We ran r2SCANh on Bi16Sc15SbO48 (R3) and found that its conventional cell volume (hexagonal axes) is 3324 Å³ and its number of atoms in the cell is 240.

We ran r2SCAN meta-GGA on ThPt2 (I4/mmm) and found that its unit cell volume (Z = 4) is 252.7 Å³ and its volume per atom is 21.06 Å³.

When SrPdMg (P-6m2) is calculated with r2SCAN+SOC, the unit cell volume (Z = 1) is 80.98 Å³.

We ran r2SCAN meta-GGA on Al2O3 (Pnma) and found that its unit cell volume is 212.6 Å³ and its number of atoms in the cell is 20.

We ran EAM (force field) on Ta2WMo (P4mm) and found that its cell volume V (4 atoms) is 67.06 Å³.

We ran r2SCAN+rVV10 on Hf3TeSe5 (P31m) and found that its cell volume (9 atoms) is 238.0 Å³.

We ran r2SCAN meta-GGA on AlB2N3 (P3m1) and found that its unit cell volume is 44.30 Å³ and its number of formula units Z is 1.

We ran r2SCAN+rVV10 on Ge(SeO4)2 (C2/c) and found that its unit cell volume (Z = 4) is 590.5 Å³.

When Hf2NbNi4Ge4 (Immm) is calculated with MACE-MPA-0 (machine-learned potential), the cell volume is 324.0 Å³ and the number of atoms in the cell is 22.

We ran HSE06 hybrid DFT on SrRhCoSn2 (P4/nmm) and found that its volume of the conventional unit cell is 208.5 Å³ and its number of atoms in the cell is 10.

We ran HSE06 hybrid DFT on KAu2AsO4 (I222) and found that its cell volume V is 291.9 Å³, its number of formula units Z is 2 and its volume per atom is 18.24 Å³.

We ran GGA-PBEsol on In5AlP6 (P3m1) and found that its volume of the conventional unit cell (Z = 1) is 294.1 Å³.

When ZrTaAl2 (P3m1) is calculated with PET-MAD-S 1.6 (machine-learned potential), the volume of the unit cell is 218.5 Å³ and the number of atoms in the cell is 12.

When Zr2Ru5SiB2 (P4/mbm) is calculated with r2SCAN meta-GGA, the cell volume V is 261.0 Å³, the number of formula units Z is 2 and the volume per atom is 13.05 Å³.

When Cu7Ge3 (C2/m) is calculated with r2SCAN meta-GGA, the conventional cell volume is 255.2 Å³, the number of formula units Z is 2 and the volume per atom is 12.76 Å³.

We ran DFT-LDA on K2RbBiBr6 (Fm-3m) and found that its unit cell volume (40 atoms) is 1607 Å³.

We ran GGA-PBEsol on Ba2NiAuAs2 (P-6m2) and found that its conventional cell volume is 150.3 Å³ and its number of atoms in the cell is 6.

We ran r2SCAN meta-GGA on Ca2Al5F19 (P2_1/m) and found that its volume of the conventional unit cell is 1162 Å³ and its number of atoms in the cell is 104.

When MgHo4Co (F-43m) is calculated with GGA-PBE, the unit cell volume is 2444 Å³ and the number of formula units Z is 16.

When Ag2HgSiSe3S (P1) is calculated with r2SCAN meta-GGA, the conventional cell volume (Z = 1) is 196.7 Å³ and the volume per atom is 24.59 Å³.

When Zn4RhFeO7 (P6_3/mmc) is calculated with PBE+U, the unit-cell volume is 309.7 Å³ and the number of formula units Z is 2.

We ran SevenNet-l3i5 (machine-learned potential) on MgCaZn3O5 (Imm2) and found that its unit cell volume is 266.8 Å³ and its number of atoms in the cell is 20.

We ran MACE-MPA-0 (machine-learned potential) on Ga2CO (P-6m2) and found that its volume of the unit cell is 49.25 Å³, its number of atoms in the cell is 4 and its volume per atom is 12.31 Å³.

When C6H6IAs (P2_1/m) is calculated with HSE06+D3, the volume of the unit cell (Z = 2) is 404.5 Å³.